Compound; Symmetry; Method; Result; experiment
defect chalcopyrite ZnGa2Te4; -; HSE06 hybrid DFT; calculated bandgap energy 1.9 eV; band gap = 1.35 eV (defect chalcopyrite, 298 K)
Ba3B6O11F2; P21, no. 4; r2SCAN meta-GGA; "crystal density 4.31 g/cm³; E_hull (compound itself excluded from the hull) -10 meV atom⁻¹; E_coh 6.51 eV per atom"; -